DFT results

r²SCAN predicts that hcp Mg (P63/mmc, no. 194) has a resistivity times mean free path along worst axis of 11.5 ×10⁻¹⁶ Ω m². r2SCAN+rVV10 gives tetragonal ordered Mg0.25Cd0.25Zn0.5Te (I-42m, no. 121) a mean phonon frequency (Mg) of 237 cm-1, a mean phonon frequency (Cd) of 98 cm-1, a mean phonon frequency (Zn) of 133 cm-1 and a mean phonon frequency (Te) of 108 cm-1. r2SCAN+rVV10 on a learned potential's paths predicts that As migration by the vacancy mechanism in Sr3Al2As4 (C2/c) (charge: -3, path: the easiest that leads in all three directions) has a migration barrier in all three directions of 2.53 eV. r2SCAN+rVV10 gives Vac_Ti (q = 0) in cubic TiCo7 intermetallic (Fm-3m, no. 225) (32-atom supercell) (remark: doubtful) a density of states within about 0.4 eV of the Fermi level of 0.752 states/eV per atom, a spin polarisation near the Fermi level of -62.08 %, a net spin moment of the cell of 45.03 μB and a largest spin moment on one atom of 2.018 μB. r²SCAN gives monoclinic copper iridium oxide (CuIrO3) (P2/m, no. 10) a volume of 10.9 Å³ per atom. r2SCAN shifted to the HSE06 gap predicts that monoclinic sodium bismuth plutonium sulfide (Na2BiPuS4) (P2/m, no. 10) has a refractive index at long wavelengths of 2.44, an electronic permittivity of 5.95, a refractive index at 589 nm of 2.58, a birefringence at long wavelengths of 0.210, a birefringence at 589 nm of 0.268 and an onset of direct absorption at 1 per μm of 2.84 eV. HSEsol gives S_Te in rhombohedral ordered Hg0.5Zn0.5Se0.75Te0.25 (R3m, no. 160) (1 of 4 replaced) a calculated widest gap near the Fermi level of 0.237 eV and a calculated gap between filled and empty levels of 0.237 eV. an independent-particle absorption spectrum (r2SCAN, shifted to HSE06's gap) gives rhombohedral thallium lutetium oxide (TlLuO2) (R-3m, no. 166) a calculated height of the onset of absorption above the band gap of 0.22 eV, a birefringence at 589 nm of 0.489 and a refractive index at 589 nm of 2.88. the RPA on formation and cohesion (on r2SCAN's orbitals) gives SbI3Br2Cl6 (P-1) a cohesive energy by the RPA of 1.74 eV per atom and a formation energy by the RPA of -0.44 eV per atom. LDA predicts that MoCr3 (Cmcm) has a volume of 12.0 Å³ per atom. r²SCAN predicts that monoclinic ordered ScHf0.5Zr1.5N3 (C2/m, no. 12) has a field gradient Vzz (Sc) of 0.25 ×10²¹ V/m², a field gradient's asymmetry (Sc) of 0.65, a quadrupole coupling size (Sc) of 1.31 MHz, a highest NQR line (Sc) of 0.269 MHz, a field gradient Vzz (Hf) of 1.86 ×10²¹ V/m² and a field gradient's asymmetry (Hf) of 0.63. r²SCAN predicts that rhombohedral cadmium palladium fluoride (CdPdF6) (R-3, no. 148) has an electron mass (in the ab plane) of 5.0 m_e and an electron mass (along c) of 2.5 m_e. r2SCAN+U gives rhombohedral radium manganese oxide (Ra3Mn2O8) (R-3m, no. 166) a volume of 16.7 Å³ per atom. HSE06 predicts that orthorhombic zirconium tungsten nitride (Zr3WN6) (Cmc21, no. 36) has a calculated least direct gap of 2.90 eV. r2SCAN+rVV10 shifted to the HSE06 gap predicts that orthorhombic Cd2Cs3Br3Cl4 (Immm, no. 71) has a refractive index at long wavelengths of 1.79, an electronic permittivity of 3.19, a refractive index at 589 nm of 1.83, a birefringence at long wavelengths of 0.032, a birefringence at 589 nm of 0.040 and a Abbe number of 25. rev-vdW-DF2 gives tetragonal Mg2Pt9Pd intermetallic (P4/mmm, no. 123) a formation energy of -0.42 eV per atom. r²SCAN predicts that tetragonal Sc5ZrCu4 intermetallic (P4/mmm, no. 123) has an electrons per atom (filled shells, Sc 3d) of 1.9, a band centre from the Fermi level (filled shells, Sc 3d) of -1.70 eV, an electrons per atom (filled shells, Zr 4d) of 3.3, a band centre from the Fermi level (filled shells, Zr 4d) of -1.00 eV, an electrons per atom (filled shells, Cu 3d) of 9.7 and a band centre from the Fermi level (filled shells, Cu 3d) of -3.36 eV. r2SCAN with HSE06 band edges gives a-HfO2 with a crystalline Hf3TiC4 metal gate, interfacial oxygen 2 nm⁻² (remark: a learned potential made the glass; doubtful) a hole barrier of 4.464 eV. r2SCAN+rVV10 predicts that monoclinic lithium thallium protactinium sulfide (LiTl2PaS4) (P2/m, no. 10) has a bulk modulus of 43 GPa. SevenNet-l3i5 (machine-learned potential) gives tetragonal cerium copper ruthenium silicide (Ce2CuRuSi2) (P-4m2, no. 115) (+0.75% (001) biaxial strain) a volume of 19.4 Å³ per atom. PBEsol predicts that tetragonal CuLa2LiO2S2 (P-4m2, no. 115) (+0.8% (100) biaxial strain) has a lowest optical phonon at the zone centre (negative if imaginary) of 69.16 cm⁻¹, a mean electronic relative permittivity of 6.529 and a long-wavelength refractive index (mean over directions) of 2.555. r²SCAN predicts that rhombohedral Hf2Mn3Ni intermetallic (R-3m, no. 166) has a formation energy of -0.26 eV per atom. r2SCAN+SOC gives MgP2 (Cmce) a valence spin splitting of 0.00 meV, a valence spin splitting coefficient α of 0.00 eV Å, a conduction spin splitting of 0.00 meV and a conduction spin splitting coefficient α of 0.00 eV Å. r²SCAN predicts that cubic VFeRhGa intermetallic (F-43m, no. 216) has a calculated band gap of 0.00 eV.